First-principles data

- NaCuMnCl₅ [C2/c, #15]: r2SCAN+U+rVV10 magnetization M 0.00 Bohr magnetons per atom